First-principles data

## Ta₅NbCN₂ (P1, triclinic)
r²SCAN results
volume of the conventional unit cell (Z = 1): 121.0 Å³

## LaNi₃Zn₂ (P6/mmm, hexagonal)
r²SCAN results
cell volume V (6 atoms): 91.38 Å³
volume per atom: 15.23 Å³

## Ba₂Sr₂O₃ (Cmm2, orthorhombic)
GGA-PBEsol results
cell volume: 393.3 Å³
number of formula units Z: 2

## CaCN2 (P63/mmc)
PET-MAD-S 1.6 (machine-learned potential) results
unit cell volume: 117.1 Å³
number of atoms in the cell: 8

## PtCu₃Ag₂ (P3̄m1, trigonal)
OFR2 results
unit cell volume (6 atoms): 83.70 Å³

## yttria (P4̄2₁c, tetragonal)
MACE-MPA-0 (machine-learned potential) results
cell volume V (Z = 4): 369.6 Å³

## CsO₄Br (F4̄3m, cubic)
r2SCAN-L results
unit cell volume (24 atoms): 530.4 Å³

## MgCd2Zn3Te6 (Pmm2)
PET-OMAD-S+D3(BJ) (machine-learned potential) results
cell volume: 356.6 Å³
number of atoms in the cell: 12

## Hf₃Co₄Ge₂Si₂ (Immm, orthorhombic)
PET-OMat-S (machine-learned potential) results
volume of the conventional unit cell: 314.8 Å³
number of formula units Z: 2

## TaZrTi2Si4 (Pm)
GGA-PBEsol results
unit cell volume (8 atoms): 122.8 Å³
volume per atom: 15.36 Å³

## Ba₂NBr (R3̄m, rhombohedral)
HSEsol results
unit-cell volume (hexagonal axes, Z = 3): 338.4 Å³

## Ti₅NbC₃N₃ (P3m1, trigonal)
AM05 results
cell volume (12 atoms): 117.9 Å³
volume per atom: 9.828 Å³

## CdAs2 (P43212)
r2SCAN+D3(BJ) results
unit cell volume (24 atoms): 646.5 Å³
volume per atom: 26.94 Å³

## BiMoN₃ (Cmcm, orthorhombic)
SevenNet-l3i5 (machine-learned potential) results
unit cell volume (Z = 4): 305.5 Å³

## URhPO (P4/nmm, tetragonal)
r²SCAN results
unit cell volume (Z = 2): 123.3 Å³
volume per atom: 15.41 Å³

## HfCr₃C₂N₂ (C2/m, monoclinic)
PET-OMat-S (machine-learned potential) results
unit cell volume: 152.5 Å³
number of formula units Z: 2
volume per atom: 9.531 Å³